First-principles data

According to DFT-r2SCAN, Lu₂Mn₃O₆ (space group P1̄) has a unit cell volume of 142.9 Å³ and a number of formula units Z of 1.

At the vdW-DF2 level, Ba₃Sr₃SnGeO₂ (space group R3̄m) shows a unit cell volume (hexagonal axes) of 945.0 Å³ and a number of atoms in the cell of 30.